Simulation summary

- NpAcBaO6 (P-31c): DFT (r2SCAN) minimum Np–O interatomic distance 2.02 Å, minimum Ac–O interatomic distance 2.50 Å, minimum Ba–O interatomic distance 2.73 Å
- MnCu2Cl5 (Cm): r²SCAN+U+rVV10 minimum Cu–Cl interatomic distance 2.31 Å, minimum Mn–Cl interatomic distance 2.38 Å
- Sn2GaLa6 (P-62m): DFT (r2SCAN) minimum La–Ga interatomic distance 3.14 Å, minimum La–Sn interatomic distance 3.35 Å
- UNa3F8 (I4/mmm): r²SCAN+U minimum U–F interatomic distance 2.19 Å, minimum Na–F interatomic distance 2.39 Å
- Cu3NiAm4 (Pm): DFT (r2SCAN) Cu–Cu nearest-neighbor distance 2.45 Å, minimum Ni–Cu interatomic distance 2.46 Å, minimum Am–Cu interatomic distance 2.95 Å, minimum Am–Ni interatomic distance 2.97 Å
- PuBaLiTe3 (Cmcm): r²SCAN+rVV10 minimum Li–Te interatomic distance 2.75 Å, minimum Pu–Te interatomic distance 3.11 Å, minimum Ba–Te interatomic distance 3.47 Å
- Zr6SiAs2 (P-62m): DFT (r2SCAN) minimum Zr–Si interatomic distance 2.66 Å, minimum Zr–As interatomic distance 2.78 Å
- InZrPt2 (Fm-3m): DFT (r2SCAN) minimum Pt–In interatomic distance 2.86 Å, minimum Pt–Zr interatomic distance 2.86 Å
- Pu2ZnCuO8 (Cmmm): r²SCAN+U minimum Cu–O interatomic distance 1.87 Å, minimum Pu–O interatomic distance 1.87 Å, minimum Zn–O interatomic distance 1.89 Å
- Sn4IrNi3Sc2 (P-4m2): DFT (r2SCAN) minimum Ni–Sn interatomic distance 2.39 Å, minimum Ir–Sn interatomic distance 2.58 Å, minimum Sc–Sn interatomic distance 3.13 Å
- NiHf6P2 (P-62m): DFT (r2SCAN) minimum Hf–Ni interatomic distance 2.54 Å, minimum Hf–P interatomic distance 2.77 Å
- CaIrO3 (calcium iridate) (R-3): DFT (r2SCAN) minimum Ir–O interatomic distance 2.01 Å, minimum Ca–O interatomic distance 2.26 Å
- In3Ca8 (P-1): DFT (r2SCAN) minimum Ca–In interatomic distance 3.18 Å
- MnNi3Ga2 (P-3m1): DFT (r2SCAN) minimum Ni–Ga interatomic distance 2.45 Å, minimum Mn–Ni interatomic distance 2.51 Å
- SnSr3H2 (Cmcm): r²SCAN+rVV10 minimum Sr–H interatomic distance 2.40 Å, minimum Sr–Sn interatomic distance 3.50 Å
- Ba3Sr2In3 (Immm): DFT (r2SCAN) minimum Sr–In interatomic distance 3.45 Å, minimum Ba–In interatomic distance 3.64 Å
- MgCs2GeO4 (Pc): DFT (r2SCAN) minimum Ge–O interatomic distance 1.76 Å, minimum Mg–O interatomic distance 1.94 Å, minimum Cs–O interatomic distance 3.08 Å
- CuFeSc2 (P4/mmm): DFT (r2SCAN) minimum Sc–Fe interatomic distance 2.77 Å, minimum Sc–Cu interatomic distance 2.82 Å
- KAuBr4 (P21/c): r²SCAN+rVV10 minimum Au–Br interatomic distance 2.45 Å, minimum K–Br interatomic distance 3.30 Å
- NpAcRb2Se4 (P2/m): r²SCAN+rVV10 minimum Np–Se interatomic distance 2.98 Å, minimum Ac–Se interatomic distance 3.10 Å, minimum Rb–Se interatomic distance 3.42 Å
- Co2Sc7Te2 (Imm2): DFT (r2SCAN) minimum Sc–Co interatomic distance 2.59 Å, minimum Sc–Te interatomic distance 2.96 Å
- K3Y2SbTe6 (C2/m): r²SCAN+rVV10 minimum Sb–Te interatomic distance 3.08 Å, minimum Y–Te interatomic distance 3.10 Å, minimum K–Te interatomic distance 3.48 Å
- Sc4CSb2 (I4/mmm): DFT (r2SCAN) minimum Sc–C interatomic distance 2.22 Å, minimum Sc–Sb interatomic distance 2.99 Å
- Sr2NiRh3Sb4 (P-4m2): DFT (r2SCAN) minimum Ni–Sb interatomic distance 2.62 Å, minimum Rh–Sb interatomic distance 2.62 Å, minimum Sr–Ni interatomic distance 3.43 Å
- In2CuSc3 (P4/mmm): DFT (r2SCAN) minimum Sc–Cu interatomic distance 2.80 Å, minimum Sc–In interatomic distance 3.11 Å
- C12H12Cl3N2Sb (P-1): r²SCAN+rVV10 minimum H–C interatomic distance 1.08 Å, minimum N–C interatomic distance 1.34 Å, C–C nearest-neighbor distance 1.38 Å, minimum N–Sb interatomic distance 2.35 Å, minimum Sb–Cl interatomic distance 2.41 Å, minimum H–Cl interatomic distance 2.53 Å
- C6H6BClO2 (P21/c): r²SCAN+rVV10 minimum H–O interatomic distance 0.98 Å, minimum C–H interatomic distance 1.08 Å, minimum B–O interatomic distance 1.37 Å, C–C nearest-neighbor distance 1.39 Å, minimum C–Cl interatomic distance 1.73 Å
- LaNI (C2/m): r²SCAN+rVV10 N–N nearest-neighbor distance 1.40 Å, minimum La–N interatomic distance 2.37 Å, minimum La–I interatomic distance 3.26 Å
- Sn4Ni15Hf (P4/mmm): DFT (r2SCAN) minimum Hf–Ni interatomic distance 2.60 Å, Ni–Ni nearest-neighbor distance 2.60 Å, minimum Ni–Sn interatomic distance 2.60 Å
- AlCuPd2Mg2Y3 (Amm2): DFT (r2SCAN) minimum Cu–Al interatomic distance 2.53 Å, minimum Mg–Cu interatomic distance 2.71 Å, minimum Pd–Al interatomic distance 2.84 Å, minimum Y–Pd interatomic distance 2.93 Å
- Tl3TbY2Te6 (C2/m): r²SCAN+rVV10 minimum Tb–Te interatomic distance 3.09 Å, minimum Y–Te interatomic distance 3.09 Å, minimum Tl–Te interatomic distance 3.43 Å
- K2LiIrH6 (P-3m1): DFT (r2SCAN) minimum Ir–H interatomic distance 1.68 Å, minimum Li–H interatomic distance 2.02 Å, minimum K–H interatomic distance 2.81 Å